At the DFT-r2SCAN level, hexagonal Y2PdAl3 [P6_3/mmc, no. 194] shows a PDOS(EF) of yttrium 4d orbitals per eV per atom of Y of 1.09, a PDOS(EF) of palladium 4d orbitals per eV per atom of Pd of 0.31 and a PDOS(EF) of aluminum 3p orbitals per eV per atom of Al of 0.27.
According to DFT-r2SCAN, skutterudite BaRu4Sb12 has a bare conduction-electron plasma energy Ep of 1.68 eV, a position of the lowest plasmon resonance of 15.05 eV, a solar absorptance of an opaque sample of 54 %, a T_lum (film thickness 10 nm) of 17 % and an average imaginary part of the interband relative permittivity (800–2500 nm) of 11.